Calculations on ordered BeSe0.5S0.5 (space group No. 115) with GGA-PBE yield an alloy formation enthalpy from the F-43m parent compounds BeSe and BeS of 15.60 meV atom⁻¹.